formula & space group & functional & result \\
\hline
BAl3N4 & P-43m & PBEsol & unit cell volume (Z = 1) 74.27 Å³ \\
SrCa$_{3}$N$_{4}$H$_{2}$ & P1 & PET-OMat-S (machine-learned potential) & unit cell volume 157.6 Å³; number of atoms in the cell 10; volume per atom 15.76 Å³ \\
AsGaAlP3 & Imm2 & PBE & unit cell volume 267.7 Å³; number of formula units Z 2 \\
HgGe$_{2}$Bi$_{2}$ & P-3m1 & r2SCAN+rVV10 & unit cell volume (5 atoms) 162.6 Å³; volume per atom 32.52 Å³ \\
Ag1 Cl6 Cr1 K1 & C2 & r2SCAN+U+rVV10 & unit cell volume 478.8 Å³; number of atoms in the cell 18 \\
K$_{2}$Ni$_{12}$As$_{7}$ & P-6 & r2SCAN & unit cell volume (Z = 1) 295.1 Å³ \\
Nb5SiSb2 & Pnma & r2SCAN+rVV10 & unit cell volume (Z = 4) 592.6 Å³ \\
Ca$_{2}$(O$_{2}$)F$_{5}$ & Cmmm & r2SCAN & unit cell volume 278.3 Å³; number of formula units Z 2; volume per atom 15.46 Å³ \\
TeSeO$_{4}$ & Ima2 & MACE-MPA-0 (machine-learned potential) & unit cell volume (24 atoms) 404.9 Å³ \\
ZrTe$_{2}$ & R-3m & rVV10 & unit cell volume (hexagonal axes, Z = 3) 291.4 Å³; volume per atom 32.38 Å³ \\
Mg$_{2}$Ge$_{2}$S$_{3}$Te$_{3}$ & Cm & r2SCAN & unit cell volume 519.2 Å³; number of formula units Z 2 \\
CdZnTe$_{2}$ & R3m & bond-order (force field) & unit cell volume (hexagonal axes) 368.1 Å³; number of formula units Z 3 \\
SnGe$_{3}$SSe$_{3}$ & Pmm2 & PBEsol & unit cell volume 179.4 Å³; number of formula units Z 1 \\
SrCu$_{2}$O$_{2}$ & I4$_{1}$/amd & PBEsol & unit cell volume (Z = 4) 287.2 Å³ \\
Cu$_{2}$Zn$_{3}$S$_{4}$ & C2 & r2SCAN+rVV10 & unit cell volume 2559 Å³; number of atoms in the cell 144 \\
Y2Co3Ga9 & Cmcm & r2SCAN & unit cell volume (56 atoms) 862.4 Å³; volume per atom 15.40 Å³ \\
Cu$_{3}$MnO$_{3}$ & P4$_{2}$/mnm & PBE+U & unit cell volume (28 atoms) 336.8 Å³ \\
Ag$_{2}$AlSn & P-6m2 & LDA & unit cell volume 79.15 Å³; number of formula units Z 1 \\
TaIr$_{2}$ & P2/m & PBEsol & unit cell volume (6 atoms) 90.18 Å³; volume per atom 15.03 Å³ \\
Mg$_{5}$ZnSSe$_{5}$ & Pm & PBE & unit cell volume (Z = 1) 307.9 Å³; volume per atom 25.66 Å³ \\
Mn1 O7 P2 Ra1 & P$\bar{1}$ & r2SCAN+U & unit cell volume 306.9 Å³; number of atoms in the cell 22; volume per atom 13.95 Å³ \\
Cd4La3YPd8 & R-3m & MS-B86bl & unit cell volume (hexagonal axes) 1036 Å³; number of formula units Z 3 \\
HfZrSe$_{4}$ & P-4m2 & SCAN & unit cell volume (6 atoms) 142.2 Å³ \\
MgSc2HfTe6 & Fdd2 & r2SCAN+rVV10 & unit cell volume (Z = 8) 2383 Å³ \\